DFT results

formula  space group  system  method  remark  result
monoclinic Pd1 S4 Y5  C2/m  -  r²SCAN  -  volume 21.8 Å³ per atom
monoclinic Ni6 Rh1 Zr2(001) surface  C2/m  -  r²SCAN  -  surface energy 2.34 J/m²
CdCl2-type NiO2  -  sheet, 2-layer-thick film  r²SCAN+D3(BJ)  doubtful: two programs disagree under rVV10  hole mass (harmonic mean over directions) 3.009 m_e
hexagonal Fe1 Ge1 Sc1  P-62m  -  r²SCAN  -  mean Bader charge (Sc) 1.53 e; mean Bader charge (Fe) -0.07 e; mean Bader charge (Ge) -1.46 e
orthorhombic Ca1 O5 V2  Cmcm  -  r²SCAN+U and HSE06  -  static dielectric constant 7.0
tetragonal Ca3 Ga2 Zn1  P4/mmm  -  r²SCAN  -  states at the Fermi level 0.50 per eV per atom
cubic Al1 Cu1 Pd1 Zn1(110) surface  F-43m  6.3-Å-thick slab  r²SCAN+SOC  doubtful: the k-mesh, or the interpolation on it, may be too coarse  density of states within about 0.2 eV of the Fermi level 0.338 states/eV per atom
rhombohedral Mo3 N2  R-3m  -  SevenNet-0 (machine-learned potential)  -  formation energy -0.38 eV per atom
rhombohedral Bi4 Se3 Te3(11-20) surface  R3m  -  r²SCAN+rVV10  -  surface energy 0.56 J/m²
tetragonal Hg1 Mg1 S4 Zn2  I-42m  vacancy on the S sublattice, in the growth regime where the defect forms most readily  r²SCAN with HSE06 band edges  -  formation energy with Fermi level at valence band top (charge +2) -0.23 eV; formation energy with Fermi level at valence band top (charge +1) 1.30 eV; formation energy with Fermi level at valence band top (charge 0) 1.92 eV; formation energy with Fermi level at valence band top (charge -1) 5.26 eV; formation energy with Fermi level at valence band top (charge -2) 7.83 eV
amorphous antimony-tellurium (56 at.% Sb and 44 at.% Te)  -  -  r²SCAN+rVV10  a learned potential made the glass; this method failed its lab check; its conductivities tend to be low  Allen-Feldman thermal conductivity at 300 K 0.160 W/(m K); thermal diffusivity at 300 K 0.136 mm²/s
Hf2Zn  I4/mmm  -  r²SCAN  -  highest phonon frequency 181 cm-1; mean phonon frequency 122 cm-1; Debye temperature of the mean phonon frequency 233 K; widest phonon gap 0 cm-1; zero point energy 22.6 meV/atom; isochoric specific heat at 298 K 0.172 J/(g K)
monoclinic S4 Se2 Sn3  C2/m  -  PET-MAD-S 1.6+D3(BJ) (machine-learned potential)  -  volume 24.0 Å³ per atom
triclinic H4 O6 P2 Sr1  P-1  electrons  r²SCAN + spin-orbit coupling  -  highest power factor over relaxation time (300 K) 16 ×10¹⁰ W/(m K² s); highest power factor over relaxation time (600 K) 25 ×10¹⁰ W/(m K² s); highest power factor over relaxation time (900 K) 26 ×10¹⁰ W/(m K² s)
cubic Ge1 W3  Pm-3n  -  PBEsol  -  density of states within about 0.4 eV of the Fermi level 0.463 states/eV per atom
tetragonal Ag1 In5 Se8  P-42m  Se-on-In antisite, 4m site (0, 0.5, 0.25), most favorable growth conditions for the defect  r²SCAN+rVV10 with HSE06 band edges  -  formation energy with Fermi level in mid gap 1.35 eV
monoclinic Cd2 K2 O1 Se2  C2/m  -  r²SCAN+rVV10  -  rms displacement at 298 K (K, a) 0.151 Å; rms displacement at 298 K (K, b) 0.144 Å; rms displacement at 298 K (K, c) 0.137 Å; rms displacement at 298 K (Cd, a) 0.107 Å; rms displacement at 298 K (Cd, b) 0.119 Å; rms displacement at 298 K (Cd, c) 0.149 Å
triclinic F10 Mn3  P-1  -  r²SCAN+U  -  mean electron effective mass 5.70 electron masses
Cs2Pb2Br3Cl3  Cm  -  LDA  doubtful: it relaxed to a cell whose proportions differ from the given one's by over 8%  formation energy -1.64 eV per atom
Ni5SiSe2  I4/mmm  -  r²SCAN+rVV10  -  volume 13.9 Å³ per atom
monoclinic Ba1 Pd2 S4 Sn1  C2  -  r²SCAN  -  electrons per atom (filled shells, Sn 5p) 2.1; electrons per atom (filled shells, S 3p) 4.7; band centre from the valence band top (filled shells, S 3p) -2.66 eV
triclinic Mg1 Mn2 O8 P2  P-1  -  r²SCAN+U  -  hole mass (at 10° from [1−10]) 8.1 m_e; hole mass (at 11° from the normal to the ab plane) 25 m_e
monoclinic Cd3 Ga2 In1 P3 Se3  Cm  -  rMS-RPBEl  -  volume 25.6 Å³ per atom
P-31m BaSb2O6(10-12)/I-4 ZnGa2S4(100) interface  -  -  r²SCAN+rVV10 with HSE06 band edges  -  valence offset (film less substrate) -2.40 eV; conduction offset (film less substrate) -1.11 eV
Sc3Ru2Si  P4/mmm  -  PBEsol  -  resistivity at 300 K 8.2 μΩ cm
F-43m ZnSe(110)/Fd-3m La2Zr2O7(110)  -  -  r²SCAN+rVV10  -  work of separation 0.711 J/m²; shortest distance across 1.96 Å; interface dipole 1.59 eV
ScMnCo2  Fm-3m  -  r²SCAN  -  largest atomic moment 3.23 μB; magnetisation 0.97 T; size of the spin polarisation at Fermi level 42 %; lead of parallel spins over the best other order 71 meV per magnetic atom
monoclinic Hf2 Mg1 Zr2  C2/c  -  r²SCAN  -  states at Fermi level with spin-orbit coupling 0.97 per eV per atom; cohesive energy with spin-orbit coupling 4.92 eV/atom
tetragonal Al1 Fe1 Mg1 O4  P4_122  -  r²SCAN+U  -  electrons per atom (filled shells, Fe 3d) 5.6; band centre from the valence band top (filled shells, Fe 3d) -5.70 eV; electrons per atom (filled shells, Al 3p) 0.7; band centre from the valence band top (filled shells, Al 3p) -3.85 eV; electrons per atom (filled shells, O 2p) 5.3; band centre from the valence band top (filled shells, O 2p) -2.75 eV
monoclinic C6H10Te6  C2  P = 6 GPa  r²SCAN+rVV10  -  density of states within about 0.4 eV of the Fermi level 0.149 states/eV per atom
hexagonal Ba3 In1 O9 Pt2  P6_3/mmc  -  r²SCAN  -  net magnetic moment 0.06 μB per atom
tetragonal Bi2 O6 Pb1  P4_2/mnm  -  r²SCAN  -  electrons per atom (filled shells, Pb 6s) 1.0; band centre from the Fermi level (filled shells, Pb 6s) -8.09 eV; electrons per atom (filled shells, Pb 6p) 0.9; band centre from the Fermi level (filled shells, Pb 6p) -4.61 eV; electrons per atom (filled shells, Bi 6s) 1.4; band centre from the Fermi level (filled shells, Bi 6s) -9.25 eV